First-principles data

r²SCAN run on TiPt6Pd (P4/mmm, #123), +2% biaxial strain parallel to (001), zero out-of-plane strain finished: average nearest-neighbor distance ⟨dNN⟩ = 2.784 angstrom, d_min(Ti–first shell) = 2.768 angstrom, largest Ti–ligand distance in the first coordination shell = 2.834 angstrom
HSE06 run on AlCrF6(10-14) surface (R-3, #148), 2 F termination above AlCrF2, from the bulk band edges finished: surface electron affinity χ = 5.4 eV